Calculated properties

| Formula | Symmetry | Functional | Result |
|---|---|---|---|
| L21 TbPd2Sn | - | r2SCAN | superconducting gap with the 4f electrons treated as nonmagnetic 1.3 meV; pairing gap spread in the absence of 4f magnetic moments 45 %; λL (no 4f moments) 78 nm; coherence length ξ neglecting 4f moments 28 nm; Sommerfeld constant γ including the electron-phonon factor (1 + λ) 14 mJ/(K² mol of formula units); Fermi-level density of states g(EF) summed over spin 0.48 per eV per atom |
| PdPt2P | Cmcm | r2SCAN | plasma energy 4.77 eV; RMS Fermi velocity 6.55 ×10⁵ m/s; interconnect figure of merit ρλ 14.9 ×10⁻¹⁶ Ω m²; ωp,min 3.94 eV; largest principal value of ωp 5.42 eV; electrical resistivity times electron mean free path (ρ·λ) for transport along the best axis 12.5 ×10⁻¹⁶ Ω m² |
| Y4GaSe3 | Cmmm | r2SCAN | shortest Y–Ga distance 2.82 Å; shortest Y–Se distance 2.91 Å |
| F-43m AlAs(100) on C2/c Ba2ZnO3(001) | - | r2SCAN+rVV10 | work per unit area to separate the interface into two free surfaces 1.56 J/m^2; minimum distance across the interface d_min 1.72 Å; interfacial dipole energy 2.93 eV |